Simulation summary

## BaEu2PtO5 (P4/mbm)
r²SCAN results
cell volume (Z = 2): 265.0 Å³

## RbAlF4 (P4/mbm)
r2SCAN+rVV10 results
cell volume (12 atoms): 160.9 Å³

## MnCoB2 (Amm2)
r²SCAN results
unit cell volume: 66.00 Å³
number of formula units Z: 2

## zinc blende AlN
GGA-PBEsol results
cell volume V (Z = 4): 83.89 Å³

## HfO2 (Pbcn)
r²SCAN results
conventional cell volume (12 atoms): 147.0 Å³

## Ti2VPd8 (C2/m)
GGA-PBEsol results
unit cell volume: 319.2 Å³
number of formula units Z: 2

## BiIn3S6 (P21/m)
r2SCAN+rVV10 results
cell volume: 462.0 Å³
number of atoms in the cell: 20

## Zn2In3AlO8 (R-3m)
SevenNet-0 (machine-learned potential) results
volume of the unit cell (hexagonal axes): 521.2 Å³
number of formula units Z: 3
volume per atom: 12.41 Å³